DFT results

| formula | space group | theory | result |
|---|---|---|---|
| SrCu₉Si₂ | I4₁/amd, #141 | DFT (r2SCAN) | electric field gradient Vzz at Sr 1.65 ×10²¹ V/m²; asymmetry parameter η of the Sr EFG tensor 0.00; Sr quadrupolar coupling constant CQ (absolute value) 12.2 MHz; Sr NQR frequency ν_NQR (highest line) 2.03 MHz; electric field gradient Vzz at Si 2.98 ×10²¹ V/m²; asymmetry parameter η of the Si EFG tensor 0.22 |
| Ti2Co2In | Cmmm | DFT (r2SCAN) | electric field gradient Vzz at Ti 3.55 ×10²¹ V/m²; asymmetry parameter η of the Ti EFG tensor 0.70; Ti quadrupolar coupling constant CQ (absolute value) 21.2 MHz; Ti NQR frequency ν_NQR (highest line) 4.31 MHz; electric field gradient Vzz at Co 6.34 ×10²¹ V/m²; asymmetry parameter η of the Co EFG tensor 0.22 |
| Rb₂ThF₆ | P6̄2m, #189 | DFT (r2SCAN) | electric field gradient Vzz at Rb 5.23 ×10²¹ V/m²; asymmetry parameter η of the Rb EFG tensor 0.00; Rb quadrupolar coupling constant CQ (absolute value) 16.9 MHz; Rb NQR frequency ν_NQR (highest line) 8.45 MHz; electric field gradient Vzz at Th -6.83 ×10²¹ V/m²; asymmetry parameter η of the Th EFG tensor 0.00 |
| YZrAs₂ | R3̄m, #166 | DFT (r2SCAN) | electric field gradient Vzz at Y 0.68 ×10²¹ V/m²; asymmetry parameter η of the Y EFG tensor 0.00; electric field gradient Vzz at Zr -1.57 ×10²¹ V/m²; asymmetry parameter η of the Zr EFG tensor 0.00; Zr quadrupolar coupling constant CQ (absolute value) 6.67 MHz; Zr NQR frequency ν_NQR (highest line) 2.00 MHz |
| YPd2F8 | C2/m | DFT (r2SCAN) | electric field gradient Vzz at Y 4.54 ×10²¹ V/m²; asymmetry parameter η of the Y EFG tensor 0.16 |
| Sc₂Rh₃Al₉ | C2/c, #15 | DFT (r2SCAN) | electric field gradient Vzz at Sc -0.49 ×10²¹ V/m²; asymmetry parameter η of the Sc EFG tensor 0.88; Sc quadrupolar coupling constant CQ (absolute value) 2.63 MHz; Sc NQR frequency ν_NQR (highest line) 0.517 MHz |
| Li₃Cu₄F₁₂ | Im3̄, #204 | DFT (r2SCAN) | electric field gradient Vzz at Li 0.29 ×10²¹ V/m²; asymmetry parameter η of the Li EFG tensor 0.03; Li quadrupolar coupling constant CQ (absolute value) 0.279 MHz; Li NQR frequency ν_NQR (highest line) 0.140 MHz; electric field gradient Vzz at Cu -0.60 ×10²¹ V/m²; asymmetry parameter η of the Cu EFG tensor 0.00 |
| C16H28CuN2O10S4 | P-1 | r2SCAN+rVV10 | electric field gradient Vzz at N -2.45 ×10²¹ V/m²; asymmetry parameter η of the N EFG tensor 0.95; N quadrupolar coupling constant CQ (absolute value) 1.21 MHz; N NQR frequency ν_NQR (highest line) 1.20 MHz; electric field gradient Vzz at Cu 0.63 ×10²¹ V/m²; asymmetry parameter η of the Cu EFG tensor 0.90 |
| SrLa₂SnN | P4/mmm, #123 | r2SCAN+rVV10 | electric field gradient Vzz at Sr -12.1 ×10²¹ V/m²; asymmetry parameter η of the Sr EFG tensor 0.00; Sr quadrupolar coupling constant CQ (absolute value) 89.2 MHz; Sr NQR frequency ν_NQR (highest line) 14.9 MHz; electric field gradient Vzz at La -30.2 ×10²¹ V/m²; asymmetry parameter η of the La EFG tensor 0.00 |
| RbPH₂Cl₈ | P1̄, #2 | r2SCAN+rVV10 | electric field gradient Vzz at Rb 1.92 ×10²¹ V/m²; asymmetry parameter η of the Rb EFG tensor 0.34; Rb quadrupolar coupling constant CQ (absolute value) 6.21 MHz; Rb NQR frequency ν_NQR (highest line) 3.16 MHz; electric field gradient Vzz at P -1.01 ×10²¹ V/m²; asymmetry parameter η of the P EFG tensor 0.99 |
| TlSrSeI | R3m, #160 | r2SCAN+rVV10 | electric field gradient Vzz at Se -0.015 ×10²¹ V/m²; asymmetry parameter η of the Se EFG tensor 0.00; electric field gradient Vzz at I 5.03 ×10²¹ V/m²; asymmetry parameter η of the I EFG tensor 0.00; I quadrupolar coupling constant CQ (absolute value) 83.6 MHz; I NQR frequency ν_NQR (highest line) 25.1 MHz |
| YBi2WO8 | Cmmm | DFT (r2SCAN) | electric field gradient Vzz at W 18.0 ×10²¹ V/m²; asymmetry parameter η of the W EFG tensor 0.39 |
| MnNi₁₂In₃ | P4/mmm, #123 | DFT (r2SCAN) | electric field gradient Vzz at Mn -0.01 ×10²¹ V/m² |
| YCuIn | P6₃/mmc, #194 | DFT (r2SCAN) | electric field gradient Vzz at Y -2.30 ×10²¹ V/m²; asymmetry parameter η of the Y EFG tensor 0.00; electric field gradient Vzz at Cu 4.82 ×10²¹ V/m²; asymmetry parameter η of the Cu EFG tensor 0.00; Cu quadrupolar coupling constant CQ (absolute value) 25.6 MHz; Cu NQR frequency ν_NQR (highest line) 12.8 MHz |
| Rb₂BaHg₂Se₄ | C2/m, #12 | r2SCAN+rVV10 | electric field gradient Vzz at Rb 0.70 ×10²¹ V/m²; asymmetry parameter η of the Rb EFG tensor 0.89; Rb quadrupolar coupling constant CQ (absolute value) 2.27 MHz; Rb NQR frequency ν_NQR (highest line) 1.28 MHz; electric field gradient Vzz at Ba 9.33 ×10²¹ V/m²; asymmetry parameter η of the Ba EFG tensor 0.10 |
| Sr₃NiRu₂O₉ | P3̄m1, #164 | r2SCAN+U | electric field gradient Vzz at Ni 0.057 ×10²¹ V/m²; asymmetry parameter η of the Ni EFG tensor 0.00; Ni quadrupolar coupling constant CQ (absolute value) 0.223 MHz; Ni NQR frequency ν_NQR (highest line) 0.112 MHz; electric field gradient Vzz at Ru -0.78 ×10²¹ V/m²; asymmetry parameter η of the Ru EFG tensor 0.00 |
| Ba₂Pt₄ZnSn₃ | P4̄m2, #115 | DFT (r2SCAN) | electric field gradient Vzz at Ba 2.15 ×10²¹ V/m²; asymmetry parameter η of the Ba EFG tensor 0.91; Ba quadrupolar coupling constant CQ (absolute value) 12.3 MHz; Ba NQR frequency ν_NQR (highest line) 6.93 MHz; electric field gradient Vzz at Zn 4.23 ×10²¹ V/m²; asymmetry parameter η of the Zn EFG tensor 0.00 |
| Ca₂YPaN₄ | P2/m, #10 | DFT (r2SCAN) | electric field gradient Vzz at Y 5.44 ×10²¹ V/m²; asymmetry parameter η of the Y EFG tensor 0.67; electric field gradient Vzz at Pa 31.0 ×10²¹ V/m²; asymmetry parameter η of the Pa EFG tensor 0.07 |
| Li₃SnV₄O₁₂ | P1, #1 | r2SCAN+U | electric field gradient Vzz at Sn 5.66 ×10²¹ V/m²; asymmetry parameter η of the Sn EFG tensor 0.59 |
| Ba₂SiAs₃ | Cmce, #64 | r2SCAN+rVV10 | electric field gradient Vzz at Si -3.48 ×10²¹ V/m²; asymmetry parameter η of the Si EFG tensor 0.91 |
| Na2HgMnBr6 | R3 | r2SCAN+U+rVV10 | electric field gradient Vzz at Mn 0.25 ×10²¹ V/m²; asymmetry parameter η of the Mn EFG tensor 0.08; Mn quadrupolar coupling constant CQ (absolute value) 2.03 MHz; Mn NQR frequency ν_NQR (highest line) 0.609 MHz |
| CaMnP2 | Pnma | DFT (r2SCAN) | electric field gradient Vzz at Ca 0.82 ×10²¹ V/m²; asymmetry parameter η of the Ca EFG tensor 0.31; Ca quadrupolar coupling constant CQ (absolute value) 0.804 MHz; Ca NQR frequency ν_NQR (highest line) 0.171 MHz; electric field gradient Vzz at Mn 2.59 ×10²¹ V/m²; asymmetry parameter η of the Mn EFG tensor 0.15 |
| Rb2NpCl4F2 | C2/m | r2SCAN+U | electric field gradient Vzz at Rb 2.25 ×10²¹ V/m²; asymmetry parameter η of the Rb EFG tensor 0.87; Rb quadrupolar coupling constant CQ (absolute value) 7.26 MHz; Rb NQR frequency ν_NQR (highest line) 4.06 MHz; electric field gradient Vzz at Cl 4.82 ×10²¹ V/m²; asymmetry parameter η of the Cl EFG tensor 0.58 |
| ScPt6Cu | P4/mmm | DFT (r2SCAN) | electric field gradient Vzz at Sc -0.56 ×10²¹ V/m²; asymmetry parameter η of the Sc EFG tensor 0.00; Sc quadrupolar coupling constant CQ (absolute value) 2.97 MHz; Sc NQR frequency ν_NQR (highest line) 0.636 MHz; electric field gradient Vzz at Cu 0.63 ×10²¹ V/m²; asymmetry parameter η of the Cu EFG tensor 0.00 |